[HSE06 hybrid DFT] mercury diiodate (P21, #4): high-frequency dielectric constant ε∞ = 4.15, refractive index n = 2.04, optical anisotropy Δn = 0.093, reflectance R (hν < Eg) = 0.117, electronic polarizability αe = 17.0 Å³ per formula unit
[HSE06 hybrid DFT] alpha-quartz germanium(IV) oxide, (Hf_Ge + N_O) complex: pair binding energy (energy cost of separating the pair) for EF at midgap = -0.51 eV, pair binding energy (energy cost of separating the pair) for EF at the CBM = -0.62 eV, pair binding energy (energy cost of separating the pair) for neutral pair from neutral constituents = -0.51 eV
[r2SCAN meta-GGA] Bi2O2S (P-3m1): electric field gradient (EFG) Vzz at bismuth nuclei = -13.6 ×10²¹ V/m², Bi quadrupolar asymmetry parameter ηQ = 0.00, magnitude of the Bi quadrupole coupling constant = 139 MHz, maximum bismuth nuclear quadrupole resonance (NQR) frequency = 23.2 MHz, electric field gradient (EFG) Vzz at oxygen nuclei = -0.89 ×10²¹ V/m², O quadrupolar asymmetry parameter ηQ = 0.00
[r2SCAN meta-GGA] La3ScO6 (Cmc21, #36) (remark: signs depend on the cell's orientation): Pockels tensor component r33 (electronic part) = 1.16 pm/V, Pockels tensor component r23 (electronic part) = -0.59 pm/V, Pockels tensor component r51 (electronic part) = -0.64 pm/V, Pockels tensor component r13 (electronic part) = -0.65 pm/V, Pockels tensor component r42 (electronic part) = -0.58 pm/V
[r2SCAN+rVV10] Tl3Bi3NpS8 (R-3m, #166): electron occupation of the 6s subshell per thallium atom = 1.9, occupied Tl 6s band centre relative to the VBM = -4.31 eV, electron occupation of the 6p subshell per thallium atom = 0.9, electron occupation of the 6s subshell per bismuth atom = 2.0, occupied Bi 6s band centre relative to the VBM = -10.02 eV, electron occupation of the 6p subshell per bismuth atom = 2.1
[r2SCAN meta-GGA] MoPdPt6 (P4/mmm, #123): second-order elastic constant C11 = 356 GPa, second-order elastic constant C12 = 219 GPa, second-order elastic constant C13 = 220 GPa, second-order elastic constant C33 = 355 GPa, second-order elastic constant C44 = 112 GPa, second-order elastic constant C66 = 121 GPa
[r2SCAN+rVV10] Bi3Sb2 (Cm): second-order elastic constant C11 = 44.0 GPa, second-order elastic constant C12 = 15.4 GPa, second-order elastic constant C13 = 29.5 GPa, second-order elastic constant C22 = 89.2 GPa, second-order elastic constant C23 = 33.5 GPa, second-order elastic constant C33 = 70.1 GPa
[r2SCAN meta-GGA] MoInO4 (P21/c): maximum spin magnetic moment on a single atom = 0.892 μB